We ran GGA-PBEsol on Sr4PdAu3 in Pmm2 and found that its unit cell volume is 223.7 Å³, its number of formula units Z is 1 and its volume per atom is 27.96 Å³.
We ran optB88-vdW on FeB-type LaSi in Pnma and found that its cell volume (Z = 4) is 205.5 Å³.
When Sc6BC in P2/m is calculated with r²SCAN, the unit cell volume is 165.2 Å³ and the number of atoms in the cell is 8.
When L12 Ni3Si is calculated with LDA, the cell volume is 40.47 Å³ and the number of atoms in the cell is 4.
When Y3Co2Pd in P4/mmm is calculated with r²SCAN, the unit-cell volume (6 atoms) is 120.7 Å³.
When LiSc2Ni in P4/mmm is calculated with PET-OMat-S (machine-learned potential), the unit cell volume is 75.53 Å³, the number of atoms in the cell is 4 and the volume per atom is 18.88 Å³.
When MgY2ScN in P4/mmm is calculated with SCAN+rVV10, the volume of the unit cell is 107.1 Å³, the number of atoms in the cell is 5 and the volume per atom is 21.42 Å³.
When PtNiCoAl3 in P4mm is calculated with MACE-MPA-0 (machine-learned potential), the unit-cell volume is 76.25 Å³ and the number of formula units Z is 1.
We ran HSE06 on HfFe4Co in F-43m and found that its conventional cell volume is 336.5 Å³ and its number of atoms in the cell is 24.
When Zn5SbO7F in Pmn21 is calculated with HSE06, the unit cell volume is 318.4 Å³ and the number of atoms in the cell is 28.
When La2PoI2 in P-3m1 is calculated with GGA-PBE, the cell volume V (5 atoms) is 218.5 Å³ and the volume per atom is 43.70 Å³.
When CaGdON in P4/mmm is calculated with r²SCAN, the volume of the conventional unit cell is 58.84 Å³ and the number of atoms in the cell is 4.
We ran r²SCAN+rVV10 on ZnBeSi2O6 in R-3 and found that its volume of the conventional unit cell (hexagonal axes, Z = 18) is 2259 Å³.
We ran HSE06+D3 on Ga(NH3)F3 in Aem2 and found that its unit cell volume (Z = 4) is 287.7 Å³.
We ran GGA-PBEsol on PtFe2CoNi in P4mm and found that its unit cell volume is 118.3 Å³ and its number of formula units Z is 2.
When quaternary Heusler VMnCoAl in F-43m is calculated with GGA-PBE, the unit cell volume (16 atoms) is 188.5 Å³ and the volume per atom is 11.78 Å³.